crystal & space group & theory & result \\
\hline
La (lanthanum) & I4/mmm & PBEsol & conventional cell volume 67.68 Å³; number of atoms in the cell 2 \\
WSe2 (tungsten diselenide) & P-6m2 & PET-OMAD-S+D3(BJ) (machine-learned potential) & conventional cell volume (Z = 1) 61.58 Å³ \\
Eu4AsS3 & I4/mmm & r2SCAN+rVV10 & conventional cell volume 408.5 Å³; number of formula units Z 2; volume per atom 25.53 Å³ \\
In2BPAs2 & Imm2 & r²SCAN & conventional cell volume 265.1 Å³; number of formula units Z 2 \\
33R-SiC & R3m & PBEsol & conventional cell volume (hexagonal axes, Z = 33) 682.1 Å³ \\
indium gallium selenide (InGa3Se5) & P1 & r²SCAN & conventional cell volume 498.2 Å³; number of atoms in the cell 18 \\
SnSSe & C2/m & PBE+D3 & conventional cell volume 299.3 Å³; number of atoms in the cell 12 \\
Mg2Si2PSb3 & C2 & r2SCAN+rVV10 & conventional cell volume 436.1 Å³; number of formula units Z 2 \\
bismutohauchecornite (Bi2Ni9S8) & - & r²SCAN & conventional cell volume 286.1 Å³; number of atoms in the cell 19; volume per atom 15.06 Å³ \\
scandium hafnium germanide (ScHfGe4) & Amm2 & r²SCAN & conventional cell volume 216.8 Å³; number of formula units Z 2; volume per atom 18.07 Å³ \\
TiCu intermetallic & P3m1 & PBEsol & conventional cell volume 83.40 Å³; number of formula units Z 3 \\
Sr4MgSb3O12 & Im-3m & r²SCAN & conventional cell volume 530.8 Å³; number of formula units Z 2 \\
lithium silver chloride (Li2AgCl3) & Fdd2 & r²SCAN & conventional cell volume 2138 Å³; number of formula units Z 16 \\
CsIF8 & I4mm & r²SCAN & conventional cell volume (Z = 2) 344.6 Å³ \\
ordered Ga0.2Al0.8As & I-4 & PET-MAD-S 1.6+D3(BJ) (machine-learned potential) & conventional cell volume 451.2 Å³; number of atoms in the cell 20 \\
zirconium nickel silicide (Zr6NiSi2) & I4/m & r²SCAN & conventional cell volume 689.4 Å³; number of formula units Z 4; volume per atom 19.15 Å³ \\
magnesium niobium palladium antimonide (Mg8NbPd40Sb7) & I4/mmm & r²SCAN & conventional cell volume 1884 Å³; number of formula units Z 2 \\
ordered Si0.5Ge0.25Sn0.25 & P-4m2 & PBE & conventional cell volume 99.34 Å³; number of atoms in the cell 4; volume per atom 24.84 Å³ \\
AlGa4NAs4 & R3m & PBEsol & conventional cell volume (hexagonal axes, 30 atoms) 602.3 Å³; volume per atom 20.08 Å³ \\
Rb2CuCl3 & I4/mmm & HSE06 & conventional cell volume 379.3 Å³; number of formula units Z 2 \\
potassium platinum sulfide (KPt2S3) & R-3m & r2SCAN+rVV10 & conventional cell volume (hexagonal axes, Z = 6) 810.4 Å³ \\
B2 MgAg & Pm-3m & PBE+D4 & conventional cell volume (Z = 1) 35.81 Å³; volume per atom 17.90 Å³ \\
hafnium nickel silicide (HfNiSi2) & Pmn21 & r2SCAN+rVV10 & conventional cell volume 110.5 Å³; number of atoms in the cell 8 \\
Ru2GaAl & Fm-3m & TPSS & conventional cell volume 215.6 Å³; number of formula units Z 4 \\